Calculated properties

We ran r2SCAN on Cu2ZnGeSeS3 (Cm) and found that its magnetic moment per atom is 0.00 μB per atom.
We ran r2SCAN on Sr2CeIrO6 (P21/c) and found that its magnetic moment per atom is 0.10 μB per atom.
When AuCu4Th (F-43m, #216) is calculated with r2SCAN, the magnetic moment per atom is 0.00 μB per atom.
We ran PBEsol on Co4GeMn3 (P4/mmm, #123) and found that its magnetic moment per atom is 1.63 μB per atom.
When CsF6Pd2 (Fd-3m, #227) is calculated with r2SCAN, the magnetic moment per atom is 0.33 μB per atom.
When BiSbSnZn (R3m, #160) is calculated with r2SCAN+rVV10, the magnetic moment per atom is 0.00 μB per atom.
We ran LDA on Cl6Na2Os (R-3, #148) (under biaxial strain of -1.5% in the (0001) plane) and found that its magnetic moment per atom is 0.22 μB per atom.
When NaO4PV (I-4, #82) (lattice fixed to that of NaBVO4) is calculated with r2SCAN, the magnetic moment per atom is 0.43 μB per atom.
We ran r2SCAN+U on BMgO5V2 (Pbam, #55) and found that its magnetic moment per atom is 0.00 μB per atom.
When Co3Rh (P63/mmc, #194) is calculated with r2SCAN, the magnetic moment per atom is 1.61 μB per atom.
We ran r2SCAN on AuIn3Y8 (P63mc, #186) and found that its magnetic moment per atom is 0.00 μB per atom.
We ran r2SCAN on Fe4Pd3Pt (Pmma, #51) and found that its magnetic moment per atom is 1.75 μB per atom.
When Al3Fe2Ru (P4/mmm, #123) is calculated with r2SCAN, the magnetic moment per atom is 0.00 μB per atom.
When C38H30CuN4O4 (P-1, #2) is calculated with r2SCAN+rVV10, the magnetic moment per atom is 0.01 μB per atom.
When Au14Cu30Na6Rb7 (P4/mmm, #123) is calculated with r2SCAN, the magnetic moment per atom is 0.00 μB per atom.
We ran SCAN on FeMg6Ge2 (P-62m) (-4.5% biaxial strain in the (11-20) plane) and found that its magnetic moment per atom is 0.22 μB per atom.
When Lu5TiZn6 (Immm, #71) (lattice fixed to that of Y5TiZn6) is calculated with PBEsol, the magnetic moment per atom is 0.08 μB per atom.
When C6H18Cl2CoN18O4 (P1, #1) is calculated with r2SCAN+rVV10, the magnetic moment per atom is 0.02 μB per atom.
When Mg2HgNi3O6 (R-3m) is calculated with r2SCAN+U, the magnetic moment per atom is 0.00 μB per atom.
We ran r2SCAN on C2GaTi3 MAX phase and found that its magnetic moment per atom is 0.00 μB per atom.
We ran HSE12s on Ag3CoNi12 (P4/mmm, #123) (remark: doubtful: the cells may be in different spin or electronic states, so their differences needn't come from the stated change) and found that its magnetic moment per atom is 0.72 μB per atom.
When CuGaMnO3 (P3m1, #156) is calculated with r2SCAN+U, the magnetic moment per atom is 0.00 μB per atom.
When InSb3Ti2 (P-4m2, #115) is calculated with r2SCAN, the magnetic moment per atom is 0.00 μB per atom.
When Ag2MnAuCl6 (P1) is calculated with r2SCAN+U+rVV10, the magnetic moment per atom is 0.40 μB per atom.
We ran r2SCAN on Cu3FeTi8 (P4/mmm, #123) and found that its magnetic moment per atom is 0.00 μB per atom.
When Li2Ag2Zn (R-3m) is calculated with r2SCAN+rVV10, the magnetic moment per atom is 0.00 μB per atom.
We ran r2SCAN on Cu2NiS4Si (Fmm2, #42) and found that its magnetic moment per atom is 0.00 μB per atom.
We ran r2SCAN+U on FeNbO4 (C2/m) and found that its magnetic moment per atom is 0.00 μB per atom.
When AlNb2O8V (Cm, #8) is calculated with mBJ, the magnetic moment per atom is 0.17 μB per atom.
When C5H10Cl2CuN4 (P-1, #2) is calculated with r2SCAN+rVV10, the magnetic moment per atom is 0.05 μB per atom.
When Fe6O (P-31m, #162) is calculated with r2SCAN+SOC, the magnetic moment per atom is 2.49 μB per atom.
We ran HSE06 on Ca6HfO8 (Fmmm, #69) and found that its magnetic moment per atom is 0.00 μB per atom.